Calculated properties

Formula; Space group; Case; Method; Binding energy of the lowest direct exciton [eV]; Refractive index at 589 nm with excitons
Rb2CaMgF6; Fm-3m; at 1.5 GPa; HSE06+BSE; 1.410; 1.520